When YGaN2 (P3m1) (biaxially strained by -3% in the (0001) plane) is calculated with SevenNet-l3i5 (machine-learned potential), the elastic strain energy is 13.37 meV per atom and the ⟨σ∥⟩ (tension positive) is -4.949 GPa.

We ran PET-OMat-S+D3(BJ) (machine-learned potential) on zinc-blende CdS (F-43m) (+3.6% uniaxial strain along [111]) and found that its elastic strain energy is 6.909 meV per atom and its uniaxial tensile stress (negative in compression) is 2.471 GPa.

When AlBN2 (P-4m2) (biaxially strained by -2% in the (100) plane) is calculated with r2SCAN meta-GGA, the elastic strain energy is 14.66 meV per atom and the ⟨σ∥⟩ (tension positive) is -14.66 GPa.

We ran CHGNet 0.3.0 (machine-learned potential) on AlB2-type ScB2 (shear strain of +4.5% between the [11-20] and [0001] directions) and found that its elastic strain energy is 4.361 meV per atom and its shear component of the stress tensor is 3.084 GPa.

When zinc-blende GaAs (F-43m) (-2.4% uniaxial strain along [110]) is calculated with GFN1-xTB (tight binding), the elastic strain energy is 3.513 meV per atom and the uniaxial tensile stress (negative in compression) is -2.013 GPa.

When TlInP2 (R3m) (+1% biaxial strain in the (11-20) plane) is calculated with r2SCAN meta-GGA, the elastic strain energy is 1.947 meV per atom and the ⟨σ∥⟩ (tension positive) is 1.173 GPa.

We ran MEAM (force field) on osbornite (TiN) (-2% axial strain in the [111] direction) and found that its elastic strain energy is 5.628 meV per atom and its uniaxial tensile stress (negative in compression) is -9.447 GPa.

We ran PET-OMat-S (machine-learned potential) on rock-salt LuS (Fm-3m) (+1.5% biaxial strain in the (001) plane) and found that its elastic strain energy is 6.081 meV per atom and its ⟨σ∥⟩ (tension positive) is 3.218 GPa.